DFT results

Crystal; Space group; Theory; Result
C1 Cl1 Pa2; R-3m, rhombohedral; r2SCAN+rVV10; "cell volume V (hexagonal axes) 222.5 Å³; number of atoms in the cell 12"
Hg2InGa3Se8; C2; PBEsol; "cell volume V 735.3 Å³; number of formula units Z 2"
Ge3 Sn1; Cm, monoclinic; PBEsol; "cell volume V 615.6 Å³; number of formula units Z 6"
Ba2 Ge1 O6 Si1; Fm-3m, cubic; MACE-MPA-0 (machine-learned potential); "cell volume V 479.7 Å³; number of formula units Z 4"